Calculated properties

Task: estimate the PET-OMat-S (machine-learned potential) result for Al2Pd4YLu [P-6m2].
Answer: ΔEf -1.0 eV per atom